DFT results

Task: estimate the DFT-r2SCAN result for AgZnInSeS2 in P1.
Answer: unit cell volume 286.0 Å³ and number of formula units Z 2

Q: What does SevenNet-l3i5 (machine-learned potential) give for Ge2STe in P21/m, #11?
A: The unit cell volume is 199.2 Å³ and the number of formula units Z is 2.

Task: estimate the DFT-r2SCAN result for Ag2GeSSe2 in Imm2, #44.
Answer: unit cell volume (12 atoms) 291.9 Å³

Task: estimate the PBE+D3(BJ) result for 1T-TiSe2.
Answer: unit cell volume (Z = 1) 61.36 Å³

Q: What does DFT-r2SCAN give for SrYS2 in R-3m, #166?
A: The unit cell volume (hexagonal axes) is 285.1 Å³ and the number of atoms in the cell is 12.

Task: estimate the DFT-r2SCAN result for ZrPtPdIn in F-43m, #216.
Answer: unit cell volume 286.5 Å³, number of atoms in the cell 16 and volume per atom 17.91 Å³

Q: What does DFT-r2SCAN give for CeHfN2 in R-3m, #166?
A: The unit cell volume (hexagonal axes) is 162.0 Å³ and the number of atoms in the cell is 12.

Q: What does DFT (LDA) give for RhTeBr in R3m, #160?
A: The unit cell volume (hexagonal axes) is 215.0 Å³ and the number of formula units Z is 3.

Task: estimate the PET-OMAD-S+D3(BJ) (machine-learned potential) result for InGaSe2 in P-6m2, #187.
Answer: unit cell volume (8 atoms) 200.3 Å³

Task: estimate the vdW-DF2 result for InAl2B5N8 in P3m1, #156.
Answer: unit cell volume (16 atoms) 194.9 Å³

Task: estimate the DFT-r2SCAN result for Y2Ga3Ge in Pmm2, #25.
Answer: unit cell volume 123.3 Å³ and number of atoms in the cell 6

Task: estimate the PET-OMat-S (machine-learned potential) result for YScB4 in P6/mmm, #191.
Answer: unit cell volume 66.20 Å³, number of formula units Z 1 and volume per atom 11.03 Å³

Q: What does PBE+D3(BJ) give for CdZn2Te3 in P63mc, #186?
A: The unit cell volume (12 atoms) is 360.2 Å³.

Q: What does DFT-PBEsol give for Mg2La2Sb2N in I4/mmm, #139?
A: The unit cell volume (14 atoms) is 327.8 Å³.

Task: estimate the DFT (LDA) result for Au3AgIn5 in I-4m2.
Answer: unit cell volume 399.4 Å³, number of formula units Z 2 and volume per atom 22.19 Å³

Task: estimate the DFT-r2SCAN result for Mn3Rh2Ir2 in I4/mmm, #139.
Answer: unit cell volume (14 atoms) 190.3 Å³

Task: estimate the DFT-r2SCAN result for TiTaCr in Imma, #74.
Answer: unit cell volume 195.7 Å³, number of atoms in the cell 12 and volume per atom 16.31 Å³

Task: estimate the DFT-PBE result for Sc3AlN4 in R-3m, #166.
Answer: unit cell volume (hexagonal axes, 24 atoms) 258.4 Å³

Task: estimate the DFT-r2SCAN result for TiV2Tc3 in P4/mmm, #123.
Answer: unit cell volume (Z = 1) 83.82 Å³

Q: What does r2SCAN+rVV10 give for CuS in P4/nmm, #129?
A: The unit cell volume (Z = 2) is 68.04 Å³.

Q: What does MS0 give for B3PAsSb in Imm2, #44?
A: The unit cell volume is 172.1 Å³ and the number of atoms in the cell is 12.

Task: estimate the DFT-PBE result for Li5CdSnBi in R3m, #160.
Answer: unit cell volume (hexagonal axes, 24 atoms) 468.7 Å³ and volume per atom 19.53 Å³

Task: estimate the DFT-r2SCAN result for Zr3Co2In3 in P-62m, #189.
Answer: unit cell volume (8 atoms) 152.6 Å³

Q: What does SevenNet-l3i5 (machine-learned potential) give for Y4ZrTiZn6 in C2/m, #12?
A: The unit cell volume is 502.8 Å³, the number of formula units Z is 2 and the volume per atom is 20.95 Å³.